Simulation summary

Within HSE, tetragonal CuGaS2 (110)/tetragonal CuAlS2 (110) (remark: this method missed its lab check) is found to have a CBO (CuGaS2 − CuAlS2) of -0.68 eV.
Within r2SCAN+rVV10 with HSE06 band edges, cubic BeTe (110)/cubic InP (110) (remark: this method missed its lab check) is found to have a CBO (BeTe − InP) of 1.03 eV.
cubic InAs (110)/cubic CdS (110) was studied in HSE (remark: this method missed its lab check), where its CBO (InAs − CdS) equals -0.42 eV.
Within r2SCAN+rVV10 with HSE06 band edges, cubic Cu3TaSe4 (110)/tetragonal Cu2CdSnTe4 (101) is found to have a CBO (Cu3TaSe4 − Cu2CdSnTe4) of 1.32 eV.
Within r2SCAN+rVV10 with dielectric-dependent hybrid r2SCAN band edges, I-42d CdSnP2(101) on I-42d AgAlSe2(101) (remark: this method missed its lab check) is found to have a CBO (CdSnP2 − AgAlSe2) of -1.00 eV.
In experiments on the interface of Si with GaP, the conduction band offset is 0.33 eV (GaP's edge is the higher, (110) face, amorphous or crystalline Si on GaP(110), photoemission). cubic GaP (110)/cubic Si (110) was studied in r2SCAN+rVV10 with HSE06 band edges (remark: this method missed its lab check), where its CBO (GaP − Si) equals 0.71 eV.